Formula; Symmetry; Method; Result
cerussite (PbCO3); Pnma; r2SCAN; "maximum phonon frequency 1508 1/cm; maximum ωLO(Γ) 1508 1/cm; phonon band center 486 1/cm; Debye temperature from the mean phonon frequency 932 K; maximum phonon gap width Δω_max 409 1/cm; energy of zero-point lattice vibrations 90.4 meV/atom"
Pd5ZnSe; P4/mmm; r2SCAN; "maximum phonon frequency 252 1/cm; phonon band center 137 1/cm; Debye temperature from the mean phonon frequency 263 K; maximum phonon gap width Δω_max 0 1/cm; energy of zero-point lattice vibrations 25.5 meV/atom; isochoric specific heat capacity (298 K) 0.248 J/g·K"